DFT results

compound  symmetry  functional  result
La3FeC3  Cmcm  r2SCAN meta-GGA  E_form -0.1 eV atom⁻¹
SnSb2Te3  P-3m1  r2SCAN+rVV10  NN Sb–Sb separation 2.90 Å; dNN(Sn–Te) 2.98 Å; dNN(Sb–Te) 3.01 Å